Computed values

We ran r2SCAN+rVV10 on GdAuTe2 [P-421m, tetragonal] and found that its E above hull is 59 meV per atom, its E_coh per atom is 4.27 eV atom⁻¹, its ρ is 8.80 g cm⁻³ and its formation energy E_f calculated with spin–orbit coupling (SOC) is -0.979 eV atom⁻¹.
We ran r2SCAN+U on Sr2Co2O5 [P4/mmm, tetragonal] and found that its E above hull is 32 meV per atom and its ρ is 5.52 g cm⁻³.
We ran r2SCAN meta-GGA on CaLaCuS3 [Pnma, orthorhombic] and found that its E above hull is 25 meV per atom, its E_coh per atom is 5.06 eV atom⁻¹ and its ρ is 4.41 g cm⁻³.
We ran r2SCAN meta-GGA on Cs2NaTiOF5 [I4mm, tetragonal] and found that its E above hull is 0.0 meV per atom, its E_coh per atom is 4.72 eV atom⁻¹ and its ρ is 4.43 g cm⁻³.
We ran r2SCAN+rVV10 on RbCu2I3 [Cmcm] and found that its E above hull is 11 meV per atom, its E_coh per atom is 2.93 eV atom⁻¹, its ρ is 4.97 g cm⁻³ and its formation energy E_f calculated with spin–orbit coupling (SOC) is -0.674 eV atom⁻¹.
We ran r2SCAN meta-GGA on K2NiH6 [Fm-3m, cubic] and found that its E above hull is 0.0 meV per atom, its E_coh per atom is 2.54 eV atom⁻¹ and its ρ is 1.91 g cm⁻³.
We ran r2SCAN+rVV10 on C8H28Cu2N12O6S6 [P-1, triclinic] and found that its E above hull is 53 meV per atom, its E_coh per atom is 4.13 eV atom⁻¹ and its ρ is 1.88 g cm⁻³.
We ran r2SCAN+rVV10 on Tl3TaS4 [I-43m, cubic] and found that its E above hull is 0.0 meV per atom, its E_coh per atom is 4.25 eV atom⁻¹, its ρ is 6.84 g cm⁻³ and its formation energy E_f calculated with spin–orbit coupling (SOC) is -0.731 eV atom⁻¹.
When Cu(BF4)2 [C2/m] is calculated with r2SCAN+U+rVV10, the E above hull is 35 meV per atom and the ρ is 3.19 g cm⁻³.
When Fr2KAl3F12 [R-3m, rhombohedral] is calculated with r2SCAN meta-GGA, the E above hull is 0.0 meV per atom, the ρ is 4.75 g cm⁻³ and the formation energy E_f calculated with spin–orbit coupling (SOC) is -3.649 eV atom⁻¹.
We ran r2SCAN meta-GGA on Nd2Fe2O3Se2 [I4/mmm, tetragonal] (remark: 4f levels left out) and found that its E above hull is 47 meV per atom, its ρ is 6.65 g cm⁻³ and its net magnetic moment excluding 4f moments is 0.00 μB per formula unit.
We ran r2SCAN+rVV10 on C10H14O5 [P-1, triclinic] and found that its E above hull is 246 meV per atom, its E_coh per atom is 4.63 eV atom⁻¹ and its ρ is 1.44 g cm⁻³.
When CaTaO2N [P21/c, monoclinic] is calculated with r2SCAN meta-GGA, the E above hull is 51 meV per atom, the E_coh per atom is 6.72 eV atom⁻¹, the ρ is 7.27 g cm⁻³ and the formation energy E_f calculated with spin–orbit coupling (SOC) is -2.618 eV atom⁻¹.
We ran r2SCAN+rVV10 on Na2CdBr2Cl2 [Cmmm, orthorhombic] and found that its E above hull is 10 meV per atom, its E_coh per atom is 2.98 eV atom⁻¹ and its ρ is 3.59 g cm⁻³.
We ran r2SCAN meta-GGA on gugiaite (Ca2BeSi2O7) and found that its E above hull is 0.0 meV per atom, its E_coh per atom is 6.34 eV atom⁻¹ and its ρ is 3.12 g cm⁻³. Experimentally, Ca2BeSi2O7 (P-421m) has a density of 3.03 g/cm³ (gugiaite).
When C24H40FeN2O4 [P-1] is calculated with r2SCAN+rVV10, the E above hull is 102 meV per atom, the E_coh per atom is 4.53 eV atom⁻¹ and the ρ is 1.33 g cm⁻³.